| formula | symmetry | case | method | remark | result |
|---|---|---|---|---|---|
| hexagonal InPtU | P-62m | - | r2SCAN | - | product of resistivity and electron mean free path along the least favourable axis 67.6 ×10⁻¹⁶ Ω m² |
| monoclinic FeCo2 | C2/c | - | PBEsol | - | average volume per atom 10.7 A^3/atom |
| cubic ordered In0.75Al1.25O3 | Ia-3d | - | r2SCAN | - | hydrostatic pressure coefficient of the energy gap 45.0 meV/GPa; calculated hydrostatic deformation potential of the gap (dE_g/dlnV) -8.30 eV; calculated volume deformation potential of the minimum direct band gap -8.48 eV; bulk modulus 184 GPa |
| V2OBr3 | P21/m | - | r2SCAN+U+rVV10 | - | energy above the convex hull 142 meV/atom; density ρ 4.45 g cm⁻³ |
| Cu2ZnSiS4 | Pc | - | r2SCAN | - | Cu root mean square displacement (1D RMSD) at 0 K 0.052 Å; Zn root mean square displacement (1D RMSD) at 0 K 0.047 Å; Si root mean square displacement (1D RMSD) at 0 K 0.047 Å; S root mean square displacement (1D RMSD) at 0 K 0.049 Å |
| chalcostibite CuSbS2 | - | sulfur interstitial (S(i)) | HSE06 | further charges may be stable | transition level ε(0/−2) measured from the VBM 1.02 eV; transition level ε(0/−2) measured down from the CBM 0.60 eV |
| SrPt2In3 | Cmcm | - | r2SCAN | - | unscreened plasma energy of the conduction electrons 4.31 eV; smallest principal value of unscreened ħω_p 3.01 eV; lowest plasmon energy 11.69 eV; opaque-surface solar absorptance α_sol 42 %; visible light transmittance of a 10 nm film 25 %; hyperbolic bandwidth 0.00 eV |
| tetragonal Sn4Fe | P4/mmm | - | r2SCAN | - | magnitude of ms(Fe) with SOC 2.69 Bohr magnetons |
| orthorhombic GeSb2O5 | Cmc21 | - | a calculation of effective masses (r2SCAN on PBE0's structure, without spin-orbit coupling) | - | absolute VBM offset between spin channels 0.00 eV |
| monoclinic Ga4MgO7 | C2/c | at 3 GPa | r2SCAN | - | average volume per atom 12.0 A^3/atom |
| Ti4TaC4 | I4/m | - | r2SCAN | - | average interband ε₂ between 800 and 2500 nm 23 |
| ZrGeTe3Se | Cmc21 | electrons | HSE06 + spin-orbit coupling | - | maximum power factor per unit relaxation time (PF/τ) at 300 K 7.4 ×10¹⁰ W/(m K² s); maximum power factor per unit relaxation time (PF/τ) at 600 K 18 ×10¹⁰ W/(m K² s); maximum power factor per unit relaxation time (PF/τ) at 900 K 24 ×10¹⁰ W/(m K² s) |